Calculated properties

tetragonal ordered ZnS0.2Se0.4Te0.4 (No. 119); GGA-PBEsol; elastic constant C13: 48.82 GPa; elastic constant C33: 80.10 GPa; elastic constant C44: 36.16 GPa; Poisson's ratio (Hill average): 0.305; longitudinal speed of sound in a polycrystal: 4.239 km/s; transverse speed of sound in a polycrystal: 2.247 km/s